DFT results

We ran r2SCAN+rVV10 with HSE06 band edges on F$\bar{4}$3m NbRuSb(110) with a Fm$\bar{3}$m magnesium germanide (110) overlayer and found that its valence band offset ΔE$_{v}$ (positive if lower in NbRuSb) is 0.31 eV and its conduction band offset ΔE$_{c}$ (positive if lower in NbRuSb) is -0.26 eV.
When P2/c ScNbO4(110) on P21/c Mg3P2O8(011) is calculated with r2SCAN+rVV10 with HSE06 band edges, the valence band offset ΔE$_{v}$ (positive if lower in Mg$_{3}$P$_{2}$O$_{8}$) is -0.433 eV and the conduction band offset ΔE$_{c}$ (positive if lower in Mg$_{3}$P$_{2}$O$_{8}$) is -2.54 eV.
We ran r2SCAN+rVV10 with HSE06 band edges on Fm$\bar{3}$m barium fluoride (111) with a R3m IGZO(11$\bar{2}$0) overlayer and found that its valence band offset ΔE$_{v}$ (positive if lower in BaF$_{2}$) is 2.96 eV and its conduction band offset ΔE$_{c}$ (positive if lower in BaF$_{2}$) is -2.89 eV.
We ran r2SCAN+rVV10 with HSE06 band edges on C2/m gallium oxide (100) with a Pnma calcium scandate (100) overlayer and found that its valence band offset ΔE$_{v}$ (positive if lower in Ga$_{2}$O$_{3}$) is 0.905 eV and its conduction band offset ΔE$_{c}$ (positive if lower in Ga$_{2}$O$_{3}$) is 1.93 eV.
We ran r2SCAN+rVV10 with HSE06 band edges on Fm$\bar{3}$m strontium oxide (100) with a P4/mmm thallium tetrafluoroaluminate (001) overlayer and found that its valence band offset ΔE$_{v}$ (positive if lower in SrO) is -1.64 eV and its conduction band offset ΔE$_{c}$ (positive if lower in SrO) is -1.15 eV.
When Fm-3m Rb2O(111) on Pnma MoO3(100) is calculated with r2SCAN+rVV10 with HSE06 band edges, the valence band offset ΔE$_{v}$ (positive if lower in MoO$_{3}$) is 2.26 eV and the conduction band offset ΔE$_{c}$ (positive if lower in MoO$_{3}$) is 1.80 eV.
When R$\bar{3}$m boron suboxide (01$\bar{1}$2) with a Cmcm tantalum(V) nitride (110) overlayer is calculated with r2SCAN+rVV10 with HSE06 band edges, the valence band offset ΔE$_{v}$ (positive if lower in B$_{6}$O) is -0.43 eV and the conduction band offset ΔE$_{c}$ (positive if lower in B$_{6}$O) is -1.00 eV.
We ran r2SCAN+rVV10 with HSE06 band edges on I4/mmm Rb$_{2}$CaH$_{4}$(001) with a Fm$\bar{3}$m barium selenide (100) overlayer and found that its valence band offset ΔE$_{v}$ (positive if lower in Rb$_{2}$CaH$_{4}$) is 1.10 eV and its conduction band offset ΔE$_{c}$ (positive if lower in Rb$_{2}$CaH$_{4}$) is -0.65 eV.
We ran r2SCAN+rVV10 with HSE06 band edges on P3$_{2}$21 silica(10$\bar{1}$0) with a Pnma gadolinium aluminate (001) overlayer (remark: 4f levels left out) and found that its valence band offset ΔE$_{v}$ (positive if lower in SiO$_{2}$) is 1.51 eV and its conduction band offset ΔE$_{c}$ (positive if lower in SiO$_{2}$) is 0.484 eV.
We ran r2SCAN+rVV10 with HSE06 band edges on P4mm barium titanate (110) with a F$\bar{4}$3m aluminum arsenide (110) overlayer and found that its valence band offset ΔE$_{v}$ (positive if lower in BaTiO$_{3}$) is 3.26 eV and its conduction band offset ΔE$_{c}$ (positive if lower in BaTiO$_{3}$) is 1.95 eV.
We ran r2SCAN+rVV10 with HSE06 band edges on I4/mmm Ba$_{3}$In$_{2}$O$_{6}$(001) with a P$\bar{4}$2m AgIn$_{5}$Se$_{8}$(001) overlayer and found that its valence band offset ΔE$_{v}$ (positive if lower in Ba$_{3}$In$_{2}$O$_{6}$) is -0.266 eV and its conduction band offset ΔE$_{c}$ (positive if lower in Ba$_{3}$In$_{2}$O$_{6}$) is -1.20 eV.
We ran r2SCAN+rVV10 with HSE06 band edges on P-3m1 BaMg2Bi2(10-11) on I4/mmm Ca4Sb2O(001) and found that its valence band offset ΔE$_{v}$ (positive if lower in Ca$_{4}$Sb$_{2}$O) is 0.788 eV and its conduction band offset ΔE$_{c}$ (positive if lower in Ca$_{4}$Sb$_{2}$O) is -0.00614 eV.